First-principles data

With PBEsol with the coupling to phonons, we obtain for Zr2Al3 (Fdd2) an electronic specific heat coefficient γ of 8.47 mJ/(mol K²). Calculations on MgBe3V8O24 (P1) with r2SCAN meta-GGA yield an average volume per atom of 22.4 Å³ per atom.